{"compound": "3R-MoSe2", "space_group": "R3m", "method": "r2SCAN+rVV10", "ω_max [1/cm]": 355, "frequency of the uppermost LO branch as q → 0 [1/cm]": 354, "phonon band centre [1/cm]": 204, "Debye temp. (from avg. phonon frequency) [K]": 392, "max. phononic bandgap width [1/cm]": 29, "zero-point energy [meV/atom]": 38.0}
{"compound": "Bi3InMo2O12", "space_group": "C2/c", "method": "r2SCAN meta-GGA", "ω_max [1/cm]": 914, "frequency of the uppermost LO branch as q → 0 [1/cm]": 914, "phonon band centre [1/cm]": 329, "Debye temp. (from avg. phonon frequency) [K]": 630, "max. phononic bandgap width [1/cm]": 79, "zero-point energy [meV/atom]": 61.1}
{"compound": "MgCdTe2", "space_group": "Cm", "method": "r2SCAN+rVV10", "ω_max [1/cm]": 279, "frequency of the uppermost LO branch as q → 0 [1/cm]": 279, "phonon band centre [1/cm]": 131, "Debye temp. (from avg. phonon frequency) [K]": 251, "max. phononic bandgap width [1/cm]": 80, "zero-point energy [meV/atom]": 24.3}
{"compound": "CaGaAlSe4", "space_group": "P4/nbm", "method": "r2SCAN+rVV10", "ω_max [1/cm]": 422, "frequency of the uppermost LO branch as q → 0 [1/cm]": 422, "phonon band centre [1/cm]": 171, "Debye temp. (from avg. phonon frequency) [K]": 327, "max. phononic bandgap width [1/cm]": 32, "zero-point energy [meV/atom]": 31.7}
{"compound": "SrB5O7F3", "space_group": "Cmc21", "method": "r2SCAN meta-GGA", "ω_max [1/cm]": 1510, "frequency of the uppermost LO branch as q → 0 [1/cm]": 1492, "phonon band centre [1/cm]": 617, "Debye temp. (from avg. phonon frequency) [K]": 1184, "max. phononic bandgap width [1/cm]": 77, "zero-point energy [meV/atom]": 114.7}
{"compound": "BiAlCl6", "space_group": "P21/c", "method": "r2SCAN+rVV10", "ω_max [1/cm]": 533, "phonon band centre [1/cm]": 181, "Debye temp. (from avg. phonon frequency) [K]": 347, "max. phononic bandgap width [1/cm]": 110, "zero-point energy [meV/atom]": 33.6, "mass-specific isochoric heat capacity at 298 K [J/(g K)]": 0.406}
{"compound": "half-Heusler HfIrSb", "space_group": "F-43m", "method": "r2SCAN meta-GGA", "ω_max [1/cm]": 207, "frequency of the uppermost LO branch as q → 0 [1/cm]": 204, "phonon band centre [1/cm]": 144, "Debye temp. (from avg. phonon frequency) [K]": 277, "max. phononic bandgap width [1/cm]": 0, "zero-point energy [meV/atom]": 26.8}
{"compound": "SrAg2RhF8", "space_group": "P2/m", "method": "r2SCAN meta-GGA", "remark": "may be too low, without LO-TO splitting", "ω_max [1/cm]": 535}
{"compound": "Cu2PO4", "space_group": "P-1", "method": "r2SCAN meta-GGA", "remark": "may be too low, without LO-TO splitting", "ω_max [1/cm]": 1159}
{"compound": "MgGeTeO6", "space_group": "P-31c", "method": "r2SCAN meta-GGA", "ω_max [1/cm]": 766, "frequency of the uppermost LO branch as q → 0 [1/cm]": 766, "phonon band centre [1/cm]": 427, "Debye temp. (from avg. phonon frequency) [K]": 820, "max. phononic bandgap width [1/cm]": 19, "zero-point energy [meV/atom]": 79.5}
{"compound": "YCrOTe2", "space_group": "C2/m", "method": "r2SCAN meta-GGA", "ω_max [1/cm]": 472, "phonon band centre [1/cm]": 188, "Debye temp. (from avg. phonon frequency) [K]": 360, "max. phononic bandgap width [1/cm]": 85, "zero-point energy [meV/atom]": 34.9, "mass-specific isochoric heat capacity at 298 K [J/(g K)]": 0.277}
{"compound": "Ag3Cr2O8", "space_group": "Cmce", "method": "r2SCAN meta-GGA", "remark": "has imaginary modes; may be too low, without LO-TO splitting", "ω_max [1/cm]": 862}
{"compound": "Au(AsF6)2", "space_group": "P-1", "method": "r2SCAN+rVV10", "ω_max [1/cm]": 782, "frequency of the uppermost LO branch as q → 0 [1/cm]": 782, "phonon band centre [1/cm]": 334, "Debye temp. (from avg. phonon frequency) [K]": 640, "max. phononic bandgap width [1/cm]": 97, "zero-point energy [meV/atom]": 62.1}
{"compound": "monoclinic AlNbO4", "method": "r2SCAN meta-GGA", "ω_max [1/cm]": 1036, "frequency of the uppermost LO branch as q → 0 [1/cm]": 1036, "phonon band centre [1/cm]": 430, "Debye temp. (from avg. phonon frequency) [K]": 825, "max. phononic bandgap width [1/cm]": 41, "zero-point energy [meV/atom]": 80.0}
{"compound": "BaMg2BiSb", "space_group": "P3m1", "method": "r2SCAN+rVV10", "ω_max [1/cm]": 262, "frequency of the uppermost LO branch as q → 0 [1/cm]": 256, "phonon band centre [1/cm]": 133, "Debye temp. (from avg. phonon frequency) [K]": 256, "max. phononic bandgap width [1/cm]": 51, "zero-point energy [meV/atom]": 24.8}
{"compound": "Sr2SmNbO6", "space_group": "P21/c", "method": "r2SCAN meta-GGA", "ω_max [1/cm]": 769, "phonon band centre [1/cm]": 290, "Debye temp. (from avg. phonon frequency) [K]": 557, "max. phononic bandgap width [1/cm]": 131, "zero-point energy [meV/atom]": 54.0, "mass-specific isochoric heat capacity at 298 K [J/(g K)]": 0.401}
{"compound": "KPH2S2", "space_group": "C2/c", "method": "r2SCAN meta-GGA", "ω_max [1/cm]": 2385, "frequency of the uppermost LO branch as q → 0 [1/cm]": 2385, "phonon band centre [1/cm]": 584, "Debye temp. (from avg. phonon frequency) [K]": 1121, "max. phononic bandgap width [1/cm]": 1274, "zero-point energy [meV/atom]": 108.7}
{"compound": "GdS2", "space_group": "P21/c", "method": "r2SCAN meta-GGA", "ω_max [1/cm]": 401, "phonon band centre [1/cm]": 193, "Debye temp. (from avg. phonon frequency) [K]": 370, "max. phononic bandgap width [1/cm]": 69, "zero-point energy [meV/atom]": 35.9, "mass-specific isochoric heat capacity at 298 K [J/(g K)]": 0.311}
{"compound": "DyCl3", "space_group": "Cmcm", "method": "r2SCAN+rVV10", "ω_max [1/cm]": 288, "phonon band centre [1/cm]": 172, "Debye temp. (from avg. phonon frequency) [K]": 329, "max. phononic bandgap width [1/cm]": 0, "zero-point energy [meV/atom]": 31.9, "mass-specific isochoric heat capacity at 298 K [J/(g K)]": 0.348}
{"compound": "Sr2ScMoO6", "space_group": "P21/c", "method": "r2SCAN+U", "ω_max [1/cm]": 810, "phonon band centre [1/cm]": 315, "Debye temp. (from avg. phonon frequency) [K]": 604, "max. phononic bandgap width [1/cm]": 100, "zero-point energy [meV/atom]": 58.6, "mass-specific isochoric heat capacity at 298 K [J/(g K)]": 0.487}
{"compound": "BaIn2Te2Se2", "space_group": "Cccm", "method": "r2SCAN+rVV10", "ω_max [1/cm]": 225, "phonon band centre [1/cm]": 110, "Debye temp. (from avg. phonon frequency) [K]": 211, "max. phononic bandgap width [1/cm]": 15, "zero-point energy [meV/atom]": 20.4, "mass-specific isochoric heat capacity at 298 K [J/(g K)]": 0.217}
{"compound": "Y4GeO8", "space_group": "Pnma", "method": "r2SCAN meta-GGA", "ω_max [1/cm]": 780, "phonon band centre [1/cm]": 347, "Debye temp. (from avg. phonon frequency) [K]": 665, "max. phononic bandgap width [1/cm]": 53, "zero-point energy [meV/atom]": 64.5, "mass-specific isochoric heat capacity at 298 K [J/(g K)]": 0.453}
{"compound": "SrMgZnF6", "space_group": "P-31c", "method": "r2SCAN meta-GGA", "ω_max [1/cm]": 529, "frequency of the uppermost LO branch as q → 0 [1/cm]": 529, "phonon band centre [1/cm]": 261, "Debye temp. (from avg. phonon frequency) [K]": 501, "max. phononic bandgap width [1/cm]": 0, "zero-point energy [meV/atom]": 48.6}
{"compound": "Pb2CdBr6", "space_group": "P-3", "method": "r2SCAN+rVV10", "ω_max [1/cm]": 159, "frequency of the uppermost LO branch as q → 0 [1/cm]": 158, "phonon band centre [1/cm]": 89, "Debye temp. (from avg. phonon frequency) [K]": 171, "max. phononic bandgap width [1/cm]": 0, "zero-point energy [meV/atom]": 16.6}
{"compound": "FePd2O6", "space_group": "P-31m", "method": "r2SCAN+rVV10", "remark": "may be too low, without LO-TO splitting", "ω_max [1/cm]": 608}
{"compound": "Cr2UO6", "space_group": "P-31m", "method": "r2SCAN+U", "ω_max [1/cm]": 739, "phonon band centre [1/cm]": 374, "Debye temp. (from avg. phonon frequency) [K]": 717, "max. phononic bandgap width [1/cm]": 0, "zero-point energy [meV/atom]": 69.5, "mass-specific isochoric heat capacity at 298 K [J/(g K)]": 0.386}
{"compound": "MnIn2F8", "space_group": "C2/m", "method": "r2SCAN+U", "ω_max [1/cm]": 630, "frequency of the uppermost LO branch as q → 0 [1/cm]": 630, "phonon band centre [1/cm]": 260, "Debye temp. (from avg. phonon frequency) [K]": 498, "max. phononic bandgap width [1/cm]": 67, "zero-point energy [meV/atom]": 48.3}
{"compound": "Au4SnP10", "space_group": "R3m", "method": "r2SCAN meta-GGA", "ω_max [1/cm]": 495, "phonon band centre [1/cm]": 241, "Debye temp. (from avg. phonon frequency) [K]": 463, "max. phononic bandgap width [1/cm]": 44, "zero-point energy [meV/atom]": 44.9, "mass-specific isochoric heat capacity at 298 K [J/(g K)]": 0.266}
{"compound": "CH4LiO3P", "space_group": "P21/c", "method": "r2SCAN+rVV10", "ω_max [1/cm]": 3126, "phonon band centre [1/cm]": 958, "Debye temp. (from avg. phonon frequency) [K]": 1839, "max. phononic bandgap width [1/cm]": 1542, "zero-point energy [meV/atom]": 178.2, "mass-specific isochoric heat capacity at 298 K [J/(g K)]": 1.16}
{"compound": "RbTcF8", "space_group": "P4/nmm", "method": "r2SCAN meta-GGA", "ω_max [1/cm]": 671, "frequency of the uppermost LO branch as q → 0 [1/cm]": 669, "phonon band centre [1/cm]": 308, "Debye temp. (from avg. phonon frequency) [K]": 591, "max. phononic bandgap width [1/cm]": 131, "zero-point energy [meV/atom]": 57.3}
{"compound": "NiAlCr4S8", "space_group": "F-43m", "method": "r2SCAN meta-GGA", "ω_max [1/cm]": 449, "frequency of the uppermost LO branch as q → 0 [1/cm]": 441, "phonon band centre [1/cm]": 262, "Debye temp. (from avg. phonon frequency) [K]": 503, "max. phononic bandgap width [1/cm]": 8, "zero-point energy [meV/atom]": 48.7}
{"compound": "normal spinel Mg2SnO4", "space_group": "Fd-3m", "method": "r2SCAN meta-GGA", "ω_max [1/cm]": 742, "frequency of the uppermost LO branch as q → 0 [1/cm]": 741, "phonon band centre [1/cm]": 388, "Debye temp. (from avg. phonon frequency) [K]": 744, "max. phononic bandgap width [1/cm]": 99, "zero-point energy [meV/atom]": 72.1}